{"compound": "Si–Y–Ca–O–N glass (23.2 at.% Si, 15.2 at.% Y, 3.8 at.% Ca, 27.1 at.% O and 30.6 at.% N)", "method": "r2SCAN+rVV10", "remark": "a learned potential made the glass; this method failed its lab check; its conductivities tend to be low", "Allen–Feldman thermal conductivity κAF at 300 K [W/(m K)]": 0.793, "thermal diffusivity D at T = 300 K [mm²/s]": 0.378}
{"compound": "triclinic Zr2ON2", "space_group": "P1, no. 1", "system": "point defect Co(Zr), 1a (0.53, 0.27, 0.33)", "method": "r2SCAN with HSE06 band edges", "(+2/+1) thermodynamic transition level above the valence band edge [eV]": 0.40, "(+2/+1) thermodynamic transition level below the conduction band edge [eV]": 2.25, "(+1/0) thermodynamic transition level above the valence band edge [eV]": 0.80, "donor ionization energy (+1/0) [eV]": 1.85, "acceptor ionization energy (0/−1) [eV]": 0.98, "(0/−1) thermodynamic transition level below the conduction band edge [eV]": 1.67}
{"compound": "ordered Hf0.5Zr0.5O2", "space_group": "Pc, no. 7", "system": "La(Hf)-Ti(Hf) complex, compositionally ordered alloy", "method": "PBE0", "pairing energy ((La(Hf)-Ti(Hf))^{×} from La(Hf)^{×} + Ti(Hf)^{×}, > 0 is attractive) [eV]": 0.34, "pairing energy ((La(Hf)-Ti(Hf))′ from La(Hf)′ + Ti(Hf)^{×}, > 0 is attractive) [eV]": 0.26, "pairing energy ((La(Hf)-Ti(Hf))′′ from La(Hf)′ + Ti(Hf)′, > 0 is attractive) [eV]": -0.05, "pairing energy ((La(Hf)-Ti(Hf))′′′ from La(Hf)′ + Ti(Hf)′′, > 0 is attractive) [eV]": -0.18}
{"compound": "orthorhombic V2RhIr3", "space_group": "Cmmm, no. 65", "method": "DFT-r2SCAN", "Vzz at the V nucleus [×10²¹ V/m²]": -0.69, "V quadrupolar asymmetry parameter ηQ": 0.23, "abs(CQ) for V [MHz]": 0.867, "V NQR frequency ν_NQR (highest line) [MHz]": 0.185, "Vzz at the Rh nucleus [×10²¹ V/m²]": -0.83}